When MgNi2Si2 [I4/mmm] is calculated with LDA, the density of states within about 0.2 eV of the Fermi level is 0.499 states/eV per atom.
We ran r2SCAN on a (100)-oriented AlPt$_{5}$ surface [C2/m, No. 12] (film 22.9 angstroms in thickness) and found that its density of states within about 0.2 eV of the Fermi level is 0.772 states/eV per atom.
When AgW$_{2}$Te$_{4}$ [P3m1, No. 156] is calculated with r2SCAN+rVV10, the density of states within about 0.2 eV of the Fermi level is 0.199 states/eV per atom.
We ran r2SCAN on NbVHf$_{2}$N$_{4}$ [P3m1, No. 156] (at the lattice parameters of Hf$_{2}$TaNbN$_{4}$) and found that its density of states within about 0.2 eV of the Fermi level is 0.362 states/eV per atom.
We ran PBEsol on VMgH$_{6}$ [R$\bar{3}$m, No. 166] and found that its density of states within about 0.2 eV of the Fermi level is 0.298 states/eV per atom, its spin polarisation near the Fermi level is 3.79 % and its largest spin moment on one atom is 0.167 μB.
When a (110)-oriented CuTiHf surface [P4/nmm, No. 129] (film 6.5 angstroms in thickness) is calculated with HSE06, the density of states within about 0.2 eV of the Fermi level is 0.988 states/eV per atom.
We ran vdW-DF2 on a (010)-oriented Al$_{4}$Ni$_{4}$CoTi surface [Cm, No. 8] (film 8.1 angstroms in thickness) and found that its density of states within about 0.2 eV of the Fermi level is 0.627 states/eV per atom.
We ran PBEsol on OsU$_{2}$C$_{2}$ [I4/mmm, No. 139] ((001) in-plane biaxial strain of +3.6%, no out-of-plane cell relaxation) and found that its density of states within about 0.2 eV of the Fermi level is 1.633 states/eV per atom, its spin polarisation near the Fermi level is 28.06 %, its largest spin moment on one atom is 0.213 μB, its energy relative to the unstrained cell is 50.76 meV/atom and its mean in-plane stress, positive in tension is 14.51 GPa.
When MoHf$_{4}$ [C2/m, No. 12] is calculated with mBEEF, the density of states within about 0.2 eV of the Fermi level is 0.993 states/eV per atom.
We ran LDA+SOC on Al$_{2}$ZnW [I$\bar{4}$m2, No. 119] and found that its density of states within about 0.2 eV of the Fermi level is 0.131 states/eV per atom.
We ran rev-vdW-DF2 on CoFe3PdNi3 [Imm2] and found that its density of states within about 0.2 eV of the Fermi level is 0.672 states/eV per atom, its spin polarisation near the Fermi level is -51.00 % and its largest spin moment on one atom is 2.748 μB.
We ran MS1 on TaSe2 [Fmm2] and found that its density of states within about 0.2 eV of the Fermi level is 0.769 states/eV per atom and its mean Fermi velocity is 2.753 10⁵ m/s.
We ran rVV10 on MoCu$_{2}$Br$_{6}$ [R$\bar{3}$, No. 148] and found that its density of states within about 0.2 eV of the Fermi level is 0.531 states/eV per atom, its spin polarisation near the Fermi level is 97.86 % and its largest spin moment on one atom is 1.793 μB.
We ran HSE06 on ReV$_{8}$ [I4/mmm, No. 139] and found that its density of states within about 0.2 eV of the Fermi level is 0.947 states/eV per atom.
We ran HSE06 on Cu2Al [I4/mmm] and found that its density of states within about 0.2 eV of the Fermi level is 0.181 states/eV per atom and its mean Fermi velocity is 13.32 10⁵ m/s.
We ran r2SCAN on MnAl [Pm-3m] (-1% biaxial strain in the (111) plane) and found that its density of states within about 0.2 eV of the Fermi level is 0.515 states/eV per atom, its mean Fermi velocity is 5.498 10⁵ m/s, its spin polarisation near the Fermi level is -39.87 %, its largest spin moment on one atom is 3.358 μB and its mean in-plane stress, positive in tension is -2.689 GPa. Measurements on unstrained MnAl (τ, P4/mmm) find an ordered moment of 1.94 μB (for Mn).